With DFT-HSE06, we obtain for SrSnSe₃ in Pm3̄m a volume of the unit cell (Z = 1) of 145.6 Å³.